Calculated properties

Compound  Space group  Functional  Result
Mg2ZrGeO6  R3  DFT-PBE  volume of the unit cell (hexagonal axes, Z = 3) 327.7 Å³
germanium  -  DFT-PBEsol  cell volume V 182.8 Å³; number of atoms in the cell 8
Li3SrAlTe4  P-43m  PET-OMat-S (machine-learned potential)  unit cell volume (Z = 1) 286.8 Å³
Cr2Ir3  I4/mmm  DFT-PBEsol  volume of the unit cell 130.0 Å³; number of formula units Z 2; volume per atom 13.00 Å³